BiIn3Te6 [P21/m]
functional: PET-MAD, harmonic, at constant volume, on a structure that the potential relaxed and DFT didn't
harmonic heat capacity at 298 K by a learned potential: 244 J/(mol K)

hexagonal AuInYb [P-62m]
functional: r²SCAN
isochoric heat capacity C$_V$ at T = 50 K: 45.6 J/(mol K)
isochoric heat capacity C$_V$ at T = 100 K: 65.1 J/(mol K)
isochoric heat capacity C$_V$ at T = 200 K: 72.0 J/(mol K)
isochoric heat capacity C$_V$ at T = 298 K: 73.5 J/(mol K)
isochoric heat capacity C$_V$ at T = 600 K: 74.4 J/(mol K)
isochoric heat capacity C$_V$ at T = 1000 K: 74.7 J/(mol K)

tetragonal PSn [I4mm]
functional: r²SCAN
energy above the hull (EAH): 41 meV per atom
cohesive energy per atom: 3.33 eV atom⁻¹
density of states at the Fermi level: 0.24 per eV per atom
unrenormalised electronic heat capacity coefficient: 1.14 mJ/(mol K²)
density: 5.55 g/cm3
spin-orbit-corrected formation energy per atom: -0.006 eV atom⁻¹
measured: density 5.68 g/cm³ (GeP type, tetragonal, high-pressure phase quenched to ambient, powder X-ray diffraction)

Pd$_{20}$Sb$_7$ with Ag substituted for 8 of the 20 Pd atoms and Sn for 3 of the 7 Sb atoms
functional: r²SCAN
volume change on formation from the elements: -10.26 %
formation enthalpy: -0.3189 eV/atom
energy with respect to the most stable combination of other phases: 0.0396 eV/atom

tetragonal Mn$_4$Si$_2$Zr [P4$_2$/mnm]
functional: r2SCAN+DMFT at 600 K with a fixed double counting
magnetic-ion share of the DMFT DOS at the gap edge where that share is smaller (0 if gapless or if a wide band sets the gap): 0.00 %
electronic heat capacity coefficient by DMFT: 30.8 mJ/(mol K²)

tetragonal HfO$_2$, under 7.5 GPa pressure
functional: PET-OMAD-S (machine-learned potential)
absolute entropy at 298.15 K: 57.81 J/(mol K)
measured: HfO2 (monoclinic, P21/c) at ambient pressure: standard entropy 59.4 J/(mol K) (298 K)

Ti4AgAu [P4/mmm]
functional: r²SCAN
energy above the hull (EAH): 72 meV per atom
cohesive energy per atom: 4.38 eV atom⁻¹
density of states at the Fermi level: 0.43 per eV per atom
unrenormalised electronic heat capacity coefficient: 6.06 mJ/(mol K²)
density: 8.06 g/cm3
spin-orbit-corrected formation energy per atom: -0.216 eV atom⁻¹

orthorhombic IrOTi$_3$ [Cmcm]
functional: a learned potential, quasi-harmonic to first order, at constant pressure, without any electrons' part, on a structure that the potential relaxed and DFT didn't
MLIP-predicted specific heat at constant pressure at 300 K: 109.0 J/(mol K)

orthorhombic Mn$_5$Pt$_6$Sc [Cmmm]
functional: r²SCAN
energy above the hull (EAH): 21 meV per atom
cohesive energy per atom: 5.36 eV atom⁻¹
density of states at the Fermi level: 0.25 per eV per atom
unrenormalised electronic heat capacity coefficient: 7.1 mJ/(mol K²)
density: 13.6 g/cm3
spin-orbit-corrected formation energy per atom: -0.813 eV atom⁻¹

orthorhombic Ga$_6$MnRh$_5$ [Immm]
functional: PBEsol+DMFT
Sommerfeld parameter γ: 15.52 mJ/(mol K²)

cubic AgS$_8$V$_4$ [F-43m]
functional: r²SCAN
energy above the hull (EAH): 32 meV per atom
cohesive energy per atom: 4.43 eV atom⁻¹
density of states at the Fermi level: 0.74 per eV per atom
unrenormalised electronic heat capacity coefficient: 22.8 mJ/(mol K²)
density: 3.95 g/cm3

CeMgPdGe2 [I-4m2]
functional: r²SCAN
energy above the hull (EAH): 0.0 meV per atom
cohesive energy per atom: 4.29 eV atom⁻¹
density of states at the Fermi level: 0.26 per eV per atom
unrenormalised electronic heat capacity coefficient: 3.05 mJ/(mol K²)
density: 6.99 g/cm3